Simulation summary

We ran PET-OMat-S (machine-learned potential) on NbP (I41md) and found that its cell volume is 129.3 Å³ and its number of atoms in the cell is 8.